Simulation summary

| Formula | Space group | Method | Spin-orbit-induced spin splitting in the valence band [meV] | Linear spin-splitting coefficient for holes [eV Å] | SOC-induced conduction-band spin splitting [meV] | Spin-splitting strength α in the conduction band [eV Å] |
|---|---|---|---|---|---|---|
| monoclinic Rb2K3AtO6 | C2/m, monoclinic | r2SCAN + SOC | 0.00 | 0.00 | 0.00 | 0.00 |
| CaTe2F10 | C2/c | r2SCAN + SOC | 0.00 | 0.00 | 0.00 | 0.00 |